1. MgSnO2(OH)2 [Pm]: r2SCAN+rVV10 cell volume V 78.88 Å³, number of atoms in the cell 8
2. Cs2CdSiO4 [C2221]: r2SCAN+rVV10 unit cell volume 2269 Å³, number of formula units Z 16